First-principles data

Q: What does HSE06 with spin–orbit coupling give for the interface of In₀.₆₈₇₅Al₀.₃₁₂₅As₀.₃₇₅P₀.₆₂₅ with InP on a (001) InP substrate?
A: The conduction band offset ΔE_c (positive if lower in In₀.₆₈₇₅Al₀.₃₁₂₅As₀.₃₇₅P₀.₆₂₅) is -0.240 eV, the valence band offset ΔE_v (positive if lower in InP) is 0.070 eV, the computed E_g(In₀.₆₈₇₅Al₀.₃₁₂₅As₀.₃₇₅P₀.₆₂₅) is 1.554 eV and the computed E_g(InP) is 1.384 eV.

Q: What does r2SCAN give for chantalite (CaAl₂SiO₄(OH)₄)?
A: The E_f is -2.47 eV per atom.

Q: What does r2SCAN with spin–orbit coupling give for electrons in the conduction band of Mg₇Si₈O₂₂(O₂) (space group C2/m) (remark: The electrons are so heavy that they may hop rather than move in bands, which the calculation assumes)?
A: The peak τ-scaled power factor σS²/τ at 300 K is 1.6 ×10¹⁰ W/(m K² s), the peak τ-scaled power factor σS²/τ at 600 K is 0.94 ×10¹⁰ W/(m K² s) and the peak τ-scaled power factor σS²/τ at 900 K is 0.65 ×10¹⁰ W/(m K² s).

Task: estimate the HSEsol result for BaSbTe₂F (space group P4/mmm).
Answer: computed band gap 0.00 eV

Q: What does r2SCAN+rVV10 give for Yb₂(C₃H₂O₆)₃·6H₂O (space group R32)?
A: The 5d orbital population per Yb atom (occupied states) is 1.1, the ytterbium 5d band centre (filled states only, valence band top at zero) is -4.19 eV, the 4f orbital population per Yb atom (occupied states) is 13, the ytterbium 4f band centre (filled states only, valence band top at zero) is -1.62 eV, the 1s orbital population per H atom (occupied states) is 0.4 and the hydrogen 1s band centre (filled states only, valence band top at zero) is -7.12 eV.

Q: What does PBEsol+DMFT give for PdAu₂In (space group P4/mmm)?
A: The largest long-lived d-shell local moment in the paramagnetic state is 0.013 μ_B, the maximum equal-time d-shell moment is 0.644 μ_B and the effective mass enhancement is 1.010.

Q: What does r2SCAN give for monoclinic copper(II) fluoride (space group P2₁/c) (at 300 K)?
A: The median group velocity of heat-carrying phonons along the direction of lowest thermal conductivity is 1.6 km s⁻¹ and the median lifetime of heat-carrying phonons along the direction of lowest thermal conductivity is 5.1 ps.

Q: What does DD-RSH-CAM give for In₅P₄As (space group I4̄)?
A: The computed band gap is 1.11 eV.

Task: estimate the r2SCAN+rVV10 with HSE06 band edges result for F-43m InAs(110) on P4/nmm PrOI(001) (remark: 4f levels left out).
Answer: valence band offset ΔE_v (positive if lower in PrOI) 1.92 eV and conduction band offset ΔE_c (positive if lower in PrOI) -2.11 eV

Q: What does r2SCAN with spin–orbit coupling give for valence-band holes in BaSn₂O₃ (space group C2/c)?
A: The thermopower S with 1e+18 carriers/cm³ at 300 K is 555 uV/K, the thermopower S with 1e+19 carriers/cm³ at 300 K is 357 uV/K, the thermopower S with 1e+20 carriers/cm³ at 300 K is 165 uV/K and the thermopower S with 1e+21 carriers/cm³ at 300 K is 35 uV/K.

Q: What does r2SCAN with HSE06 band edges give for a missing Cu atom in NdCuS₂ (space group P2₁/c) (in the growth that favours it most)?
A: The ΔH_f (E_F = E_VBM + E_g/2) is -0.22 eV.

Task: estimate the HSE06 with spin–orbit coupling result for holes in SnTeSe4 (space group P2/m).
Answer: thermopower S with 1e+18 carriers/cm³ at 600 K 54 uV/K, thermopower S with 1e+19 carriers/cm³ at 600 K 254 uV/K, thermopower S with 1e+20 carriers/cm³ at 600 K 281 uV/K and thermopower S with 1e+21 carriers/cm³ at 600 K 114 uV/K